DFT results

YGe2 in I4_1/amd; r2SCAN; theoretical density 5.96 g/cm^3; energy above the convex hull of competing phases 125 meV atom⁻¹; density of states at the Fermi energy 0.35 per eV per atom
Na2TeO4 in C2/m; r2SCAN; theoretical density 4.30 g/cm^3; cohesive energy (E_coh) 3.72 eV per atom [experiment: Na2TeO4 (orthorhombic, Pbcn): density 4.28 g/cm³ (measured density)]
Ni13O14 in R-3; r2SCAN+U; theoretical density 6.51 g/cm^3; density of states at the Fermi energy 0.24 per eV per atom
Rb4Si2Se3S3 in Cm; r2SCAN+rVV10; theoretical density 3.28 g/cm^3; cohesive energy (E_coh) 3.76 eV per atom
NbSeCl in R3m; r2SCAN+D4; theoretical density 5.12 g/cm^3; energy above the convex hull of competing phases 49 meV atom⁻¹
Nb4MoRu3 in Im-3m; PBE; theoretical density 9.91 g/cm^3; cohesive energy (E_coh) 7.04 eV per atom; density of states at the Fermi energy 0.99 per eV per atom
Ba3Mn2Fe2O8 in P-4; r2SCAN; theoretical density 4.90 g/cm^3; cohesive energy (E_coh) 5.23 eV per atom
PdAu2Bi3 in R-3m; r2SCAN; theoretical density 12.65 g/cm^3; energy above the convex hull of competing phases 30 meV atom⁻¹; cohesive energy (E_coh) 3.05 eV per atom; density of states at the Fermi energy 0.42 per eV per atom
Na2CO3 in Pmmn; PBE; theoretical density 2.25 g/cm^3; energy above the convex hull of competing phases -242 meV atom⁻¹; cohesive energy (E_coh) 4.98 eV per atom [experiment: Na2CO3 (C2/m): density 2.533 g/cm³, cohesive energy 2809.5 kJ/mol (298 K)]
CdIn in Fd-3m; PBEsol; theoretical density 7.917 g/cm^3; mean nearest-neighbour (NN) spacing 3.140 Å; lattice parameter a 7.251 Å; average Cd-site bond length (8 nearest neighbors) 3.140 Å
Hf9Re4Se in P6_3/mmc; r2SCAN; theoretical density 14.55 g/cm^3; energy above the convex hull of competing phases -15 meV atom⁻¹; cohesive energy (E_coh) 6.86 eV per atom; density of states at the Fermi energy 0.60 per eV per atom
MoRuSn4 in P4/nbm; r2SCAN; theoretical density 9.18 g/cm^3; energy above the convex hull of competing phases 148 meV atom⁻¹; cohesive energy (E_coh) 4.11 eV per atom; density of states at the Fermi energy 0.77 per eV per atom